DFT results

With r²SCAN, we obtain for TiTaO4 (space group Cmmm) a total magnetic moment of 0.88 μB/formula unit.
With r²SCAN, we obtain for Rb3NbF6 (space group P-1) a M_tot of 2.0 μB per formula unit.
Calculations on Cs3Al3OSe4S (space group P2_1/c) with r²SCAN yield a magnetic moment per formula unit of 0.00 μB.
With rev-vdW-DF2, we obtain for zirconium silicon telluride (space group P4/nmm) a magnetic moment of 0.00 μB per formula unit.
With r²SCAN, we obtain for cubic caesium hexafluoroaluminate (space group Fm-3m) a total spin moment per formula unit of 0.00 μB.
With r²SCAN, we obtain for Ge(CN2)2 (space group P-4n2) a total magnetic moment per formula unit of 0.00 μB.
Calculations on CoRh (space group P4/mmm) with r²SCAN yield a magnetic moment per formula unit of 3.03 μB.
Calculations on inverse Heusler Fe2CoSi with PBEsol+SOC yield a magnetic moment per formula unit of 4.90 μB.
Calculations on CsTlCoCl4 (space group P2_1/m) with r²SCAN+U+rVV10 yield a magnetic moment per formula unit of 0.00 μB.
Calculations on La3Ag3As4 (space group I-43d) with r²SCAN yield a net moment per formula unit of 0.00 μB.
With r²SCAN+rVV10, we obtain for InSn3As (space group Imm2) a magnetic moment per formula unit of 0.00 μB.
With r²SCAN, we obtain for Mg3Zr2O7 (space group I4/mmm) a magnetic moment per formula unit of 0.00 μB.
With r²SCAN, we obtain for LaCoIn4 (space group Cmcm) a net moment of 0.00 μB/formula unit.
With r²SCAN+rVV10, we obtain for CaZnH4 (space group I-42m) a total spin moment of 0.00 μB/formula unit.
Calculations on NpCl3 (space group P63/m) with GGA-PBEsol (remark: other calculations of this phase find no net moment) yield a total spin moment of 4.0 μB per formula unit.
Calculations on CrI2 (space group Cmc21) with r²SCAN+D3(BJ) (remark: other calculations of this phase find no net moment) yield a magnetic moment of 4.00 μB per formula unit.
Calculations on Ta2V4O9 (space group R-3) with r²SCAN+U yield a total magnetic moment per formula unit of 0.00 μB.
With r²SCAN+rVV10, we obtain for IrSb7Te16F48 (space group P1) (remark: the magnetic order is undecided) a magnetic moment of 2.00 μB per formula unit.
With GGA-PBEsol, we obtain for FeRh4ZnCd2 (space group P4/mmm) (remark: not the ground state) a magnetic moment of 4.33 μB/formula unit.
With r²SCAN+U, we obtain for Zn2Ti2O5 (space group P2_1/m) (remark: the magnetic order is undecided) a total spin moment per formula unit of 2.00 μB.
Calculations on MnCu2Ga (space group P4/mmm) with LDA+SOC (remark: not the ground state) yield a total magnetic moment per formula unit of 2.59 μ_B.
With r²SCAN, we obtain for CoTi2WN5 (space group P1) (remark: the magnetic order is undecided) a magnetic moment per formula unit of 2.00 μB.
With BEEF-vdW, we obtain for rock-salt cerium monosulfide (remark: in its own antiferromagnetic order) a net moment per formula unit of 0.00 μB.
With r²SCAN, we obtain for SrAs2O6 (space group P6_3/mcm) a total spin moment of 0.00 μB per formula unit.
Calculations on NaTiFeBiO6 (space group R3) with LDA (remark: another spin order may be lower) yield a magnetic moment of 3.98 μB per formula unit.
With r²SCAN, we obtain for Ba5GaSi2 (space group I4/mcm) a net magnetic moment of 0.74 μB/formula unit.
Calculations on Sb3Se2 (space group R-3m) with r²SCAN+rVV10 yield a magnetic moment of 0.00 μB/formula unit.
With PBEsol+SOC, we obtain for Sr3PbCu2O6 (space group C2) a magnetic moment per formula unit of 0.00 μB.
Calculations on PaS (space group Fm-3m) with r²SCAN yield a total magnetic moment of 0.71 μB/formula unit.
Calculations on ThSnN (space group P4/nmm) with r²SCAN+rVV10 yield a total spin moment of 0.00 μB per formula unit.
With r²SCAN+rVV10, we obtain for La5AgS8 (space group I-4) a magnetic moment of 0.00 μB per formula unit.
With r²SCAN, we obtain for YSc4N5 (space group R-3m) a net moment per formula unit of 0.00 μB.